Simulation summary

* MgPb3S2Se2 (space group R-3m): PET-OMAD-S (machine-learned potential) cell volume V (hexagonal axes, 24 atoms) 595.3 Å³
* CaTe₂ (space group Pa3̄, no. 205): r2SCAN+rVV10 unit-cell volume 425.6 Å³, number of formula units Z 4
* Ca₅Pt₂Sb (space group I4/mcm, no. 140): r²SCAN conventional cell volume 878.7 Å³, number of formula units Z 4, volume per atom 27.46 Å³
* Zn₃Ga₄Ge₆N₁₄ (space group P3, no. 143): HSEsol cell volume (Z = 1) 308.1 Å³